First-principles data

[r2SCAN, for the best-conducting or the mean polarisation] monoclinic Sc6GeSe5 (C2/m) (remark: above a zero of ε1 at 1.61 eV that is too damped to count): energy of the lowest plasmon for the best-conducting or the mean polarisation = 18.27 eV